Calculated properties

- KMnPO3F3 (P21/c): r²SCAN+U shifted to the HSE06 gap RI (long-wavelength limit) 1.60, high-frequency dielectric constant ε_∞ 2.55, real refractive index (589 nm) 1.62, long-wavelength Δn 0.077, birefringence value (Δn) at λ = 589 nm 0.095, Abbe number V_d 27
- Sr2MgHgP2F2 (P-4m2), F vacancy: the study of a defect in DD-RSH-CAM (with r²SCAN+rVV10's lattice and size correction) depth of the defect donor level below the conduction band edge (DD-RSH-CAM functional) 0.52 eV, DD-RSH-CAM energy separation between the deepest anion vacancy level and the nearer band edge 0.52 eV
- YTi2Co9 (R-3m): r2SCAN n(Y 4d) per atom summed over filled states 2.5, occupied Y 4d band center relative to the Fermi level -2.93 eV, n(Ti 3d) per atom summed over filled states 2.9, occupied Ti 3d band center relative to the Fermi level -2.19 eV, n(Co 3d) per atom summed over filled states 7.8, occupied Co 3d band center relative to the Fermi level -2.83 eV
- Cr2Mn3Ga (P4/mmm): r2SCAN n(Cr 3d) per atom summed over filled states 5.1, occupied Cr 3d band center relative to the Fermi level -2.70 eV, n(Mn 3d) per atom summed over filled states 5.6, occupied Mn 3d band center relative to the Fermi level -3.55 eV, n(Ga 4s) per atom summed over filled states 1.3, occupied Ga 4s band center relative to the Fermi level -7.32 eV
- tavorite-type iron fluorosulfate (C2/c), (11-1)-oriented surface, top layer O, then S, O and 2 O: r²SCAN+U energy of occupied surface states above the valence band maximum 0.86 eV, mean tensile surface stress (τ_11 + τ_22)/2 0.7 N/m
- Rb3Ge2Br5Cl2 (I4/mmm): r²SCAN+rVV10 shifted to the HSE06 gap calculated E_onset − E_g 0.00 eV, photon energy hν at the 10 per micron onset of direct absorption 2.04 eV, 589 nm absorption coefficient due to k-conserving transitions 13 per μm, limiting efficiency of a 0.5-micrometre-thick solar cell based on the direct absorption spectrum 33.5 %
- CuCo2(AsO4)2 (P-1): r²SCAN+U C45 -7.9 GPa, C46 7.2 GPa, C56 -6.6 GPa
- Sr5Al5Sb (P-6m2): r2SCAN interband part of Im ε(ω) at a photon energy of 0.5 eV 27, interband part of Im ε(ω) at a photon energy of 0.75 eV 23, interband part of Im ε(ω) at a photon energy of 1 eV 28, interband part of Im ε(ω) at a photon energy of 1.25 eV 27, interband part of Im ε(ω) at a photon energy of 1.5 eV 28, interband part of Im ε(ω) at a photon energy of 2 eV 19
- Pb2MnI6 (P-31m): r²SCAN+U+rVV10 electric field gradient V_zz at Pb 3.01 ×10²¹ V/m², asymmetry parameter of the electric field gradient at Pb 0.00, electric field gradient V_zz at Mn -0.27 ×10²¹ V/m², asymmetry parameter of the electric field gradient at Mn 0.00, magnitude of e²qQ/h at the Mn site 2.17 MHz, maximum manganese nuclear quadrupole resonance (NQR) frequency 0.651 MHz
- junction between In0.1875Ga0.8125As0.3125Sb0.6875 and GaSb0.8125As0.1875, (001) orientation, at the in-plane lattice constant of GaSb: HSE06 with spin–orbit coupling CBO (second layer relative to the first layer) 0.113 eV, VBO (first layer relative to the second layer) -0.030 eV, calculated band gap of the first layer 0.288 eV, calculated band gap of the second layer 0.371 eV
- Zr3O (R-3c), niobium incorporated on the zirconium sublattice, 1 in every 24 substituted: mBEEF average DOS within approximately ±0.4 eV of the Fermi level 0.572 states/eV per atom
- Cd3BeTe4 (I-42m): r²SCAN+rVV10 and r²SCAN electron–LO-phonon coupling constant α_e 0.340, binding energy of the electron polaron 7.5 meV, polaronic electron mass 0.13 m_e, hole Fröhlich parameter α_h 0.632, polaron binding energy for holes 14 meV, m* (hole polaron) 0.49 m_e